r²SCAN gives Ga3LiMg2 [P-3m1, no. 164] a cell volume of 110.0 Å³ and a number of formula units Z of 1.

GGA-PBEsol predicts that HfC [P63mc] has a cell volume (Z = 4) of 113.9 Å³ and a volume per atom of 14.24 Å³.

HSE predicts that MoN4Zn3 [Pmm2, no. 25] has a cell volume (8 atoms) of 100.5 Å³.

PET-OMat (a learned potential that was trained on PBE), at its own relaxed structure and not DFT's gives ZrCl3 [P63/mcm] a cell volume of 263.8 Å³ and a number of formula units Z of 2.

GGA-PBEsol gives Cd5Hg6Se4Te8Zn [Fmm2, no. 42] a cell volume (Z = 4) of 3053 Å³.

r²SCAN+rVV10 predicts that Ba4O3 [R-3m, no. 166] has a cell volume (hexagonal axes, Z = 3) of 541.8 Å³.

r²SCAN predicts that Bi6SbO12 [R-3] has a cell volume (hexagonal axes, Z = 3) of 869.8 Å³ and a volume per atom of 15.26 Å³.

DFT-LDA gives TaMo2SnSe6S2 [P-6m2] a cell volume of 241.1 Å³ and a number of formula units Z of 1.

GGA-PBE gives S4TiZr [P21212, no. 18] a cell volume of 253.8 Å³ and a number of formula units Z of 2.

PBE+D3(BJ) predicts that S7SeTi2V2 [P3m1, no. 156] has a cell volume (12 atoms) of 208.2 Å³.

rev-vdW-DF2 predicts that C4GeSi7 [P3m1, no. 156] has a cell volume of 155.9 Å³, a number of atoms in the cell of 12 and a volume per atom of 12.99 Å³.

r²SCAN+rVV10 gives Bi5InSr2 [I4/mmm, no. 139] a cell volume (16 atoms) of 498.1 Å³ and a volume per atom of 31.13 Å³.

rSCAN gives GeO4Sn [I-4m2, no. 119] a cell volume of 144.0 Å³ and a number of formula units Z of 2.

HSE gives Ga2GeN4Zn [Pmn21, no. 31] a cell volume of 181.8 Å³ and a number of atoms in the cell of 16.

DFT-LDA gives Ag2AuCu5 [Amm2] a cell volume of 208.4 Å³ and a number of atoms in the cell of 16.

r²SCAN gives BaO6SrTa2 [Fm-3m, no. 225] a cell volume of 536.4 Å³ and a number of formula units Z of 4.

PET-OMat-S (machine-learned potential) predicts that Al4RhRu2 [R-3m, no. 166] has a cell volume (hexagonal axes, 21 atoms) of 314.8 Å³.

r²SCAN+rVV10 predicts that C11H16N4O [P-1, no. 2] has a cell volume of 515.8 Å³, a number of formula units Z of 2 and a volume per atom of 8.060 Å³.

r²SCAN predicts that Ge2Ru3V2 [R3m, no. 160] has a cell volume (hexagonal axes, 21 atoms) of 303.7 Å³.

GGA-PBEsol gives BGa2In3Sb6 [P3m1, no. 156] a cell volume (Z = 1) of 354.7 Å³ and a volume per atom of 29.56 Å³.

r²SCAN predicts that BeCd2Te8Zn5 [R3m, no. 160] has a cell volume (hexagonal axes) of 1412 Å³ and a number of formula units Z of 3.

SevenNet-0 (machine-learned potential) gives C2K2Pt [P-3m1, no. 164] a cell volume (5 atoms) of 122.8 Å³ and a volume per atom of 24.56 Å³.

HSE predicts that Ba2Ge3Rh2Si3 [C2, no. 5] has a cell volume of 400.5 Å³, a number of formula units Z of 2 and a volume per atom of 20.03 Å³.

r²SCAN predicts that GaMn2V2 [I4mm, no. 107] has a cell volume of 140.5 Å³ and a number of formula units Z of 2.